Calculated properties

## tetragonal intermetallic Mn2FeIr in P4/mmm
r2SCAN meta-GGA results
gain of a non-collinear order over the lowest collinear one: 47.0 meV per magnetic atom
gain of a non-collinear order with the crystal held: 47.9 meV per magnetic atom
gain of a non-coplanar order over the lowest flat or collinear one: 0.0 meV per magnetic atom
gain of the lowest order found, collinear or not, over the try's own: 47.0 meV per magnetic atom
angle between the nearest spins that lie on no one line: 157 °
net moment per magnetic atom with spins free to turn: 0.45 μB